Formula & Space group & Theory & Remark & Result \\
\hline
Ca2Ni4SnGe3 & P-4m2 & DFT-r2SCAN & - & unit cell volume (10 atoms) 169.4 Å³ \\
PdCuIn2Bi4 & P3m1 & PET-OMat-S (machine-learned potential) & - & unit cell volume (8 atoms) 220.5 Å³ \\
Sr2In3Sn & Cm & DFT-HSE06 & - & unit cell volume (Z = 2) 364.6 Å³ \\
LiGaSi & F-43m & DFT-PBEsol & doubtful & unit cell volume (Z = 4) 201.4 Å³; volume per atom 16.78 Å³ \\
LiCdPTe4 & I-4 & DFT-PBEsol & - & unit cell volume 451.8 Å³; number of atoms in the cell 14 \\
Zr4SeS3 & I4mm & DFT-PBEsol & - & unit cell volume 287.4 Å³; number of formula units Z 2 \\
V3Fe3C & Fd-3m & DFT-r2SCAN & - & unit cell volume 1280 Å³; number of formula units Z 16 \\
BiBr3 & Cmcm & r²SCAN+D4 & - & unit cell volume (Z = 4) 481.6 Å³ \\
BaRh2F12 & P-1 & r²SCAN+D3(BJ) & - & unit cell volume 205.3 Å³; number of atoms in the cell 15 \\
LiYS2 & P3m1 & DFT-r2SCAN & - & unit cell volume 89.03 Å³; number of formula units Z 1; volume per atom 22.26 Å³ \\
TaMo3 & P4/nmm & N12 & - & unit cell volume (Z = 2) 127.5 Å³ \\
TaCu & Pm-3m & ADP (force field) & - & unit cell volume 32.04 Å³; number of atoms in the cell 2 \\
LuAg2GaS4 & I-4 & DFT-r2SCAN & - & unit cell volume (Z = 2) 378.0 Å³ \\
Zn2Si2As3P & C2 & DFT-HSE06 & - & unit cell volume 335.5 Å³; number of atoms in the cell 16 \\
Sr3ZrTi2O9 & P4/mmm & DFT-PBE & - & unit cell volume 197.4 Å³; number of atoms in the cell 15 \\
MgIn2Se4 & I-42m & WC & - & unit cell volume (Z = 2) 387.9 Å³ \\
InZr4SnN4 & Cm & PET-OMAD-S (machine-learned potential) & - & unit cell volume (20 atoms) 315.3 Å³ \\
La4NiAu & P21/m & DFT-r2SCAN & - & unit cell volume 361.4 Å³; number of atoms in the cell 12 \\
Ba2Pd6InBi & C2/m & DFT-r2SCAN & - & unit cell volume (Z = 2) 490.6 Å³ \\
K2TlInI4 & P2/m & MACE-MPA-0 (machine-learned potential) & - & unit cell volume (8 atoms) 365.9 Å³; volume per atom 45.74 Å³ \\
LiAc2AgO4 & P-1 & DFT-r2SCAN & - & unit cell volume (16 atoms) 247.8 Å³ \\
Mn2B & Fddd & DFT-r2SCAN & - & unit cell volume (Z = 16) 411.0 Å³; volume per atom 8.562 Å³ \\
Y3ZrO6 & R-3 & r²SCAN+rVV10 & - & unit cell volume (hexagonal axes) 862.2 Å³; number of atoms in the cell 60 \\
MgS & P63mc & DFT-PBEsol & - & unit cell volume (12 atoms) 270.3 Å³ \\
BaRuI6 & P-1 & DFT-r2SCAN & - & unit cell volume (8 atoms) 308.0 Å³ \\
Ti2Pd & Fmmm & DFT-HSE06 & - & unit cell volume (Z = 4) 190.4 Å³ \\
Ca2YS3 & P-3m1 & SCAN+rVV10 & - & unit cell volume (Z = 1) 132.3 Å³ \\
Pd3SnO5 & P1 & r²SCAN+rVV10 & - & unit cell volume (9 atoms) 125.0 Å³; volume per atom 13.89 Å³ \\
Li2Al2SeSCl4 & Cc & r²SCAN+rVV10 & - & unit cell volume 911.6 Å³; number of atoms in the cell 40 \\
WTaC & R3m & DFT-PBE & - & unit cell volume (hexagonal axes, 9 atoms) 119.4 Å³ \\
Mg3Sc4Cu & P4/mmm & MACE-MPA-0 (machine-learned potential) & - & unit cell volume 176.1 Å³; number of formula units Z 1 \\
LiAlSe2 & Pna21 & DFT-r2SCAN & - & unit cell volume (Z = 4) 372.5 Å³ \\